compound & space group & functional & result \\
\hline
PdF$_{2}$ & P$\bar{3}$1m & DFT-r2SCAN & unit cell volume (9 atoms) 122.6 Å³; volume per atom 13.62 Å³ \\
Ga$_{4}$PAsBiSb & Pm & DFT-PBEsol & cell volume (16 atoms) 409.7 Å³ \\
BeZn2S3 & Imm2 & DFT-PBEsol & unit-cell volume (Z = 2) 208.6 Å³ \\
Hg$_{3}$AsS$_{4}$Cl & P6$_{3}$mc & LAK & volume of the conventional unit cell (18 atoms) 474.3 Å³ \\
ScAsS$_{3}$ & P2$_{1}$/m & DFT-r2SCAN & unit cell volume (10 atoms) 222.7 Å³ \\
Ba$_{2}$FeTaO$_{6}$ & P4/mmm & DFT (LDA) & unit-cell volume 126.9 Å³; number of atoms in the cell 10 \\
KB$_{2}$AsO$_{6}$ & R$\bar{3}$ & SCAN & cell volume V (hexagonal axes) 343.8 Å³; number of formula units Z 3 \\
RbN & C2/m & DFT-r2SCAN & unit cell volume (80 atoms) 3067 Å³ \\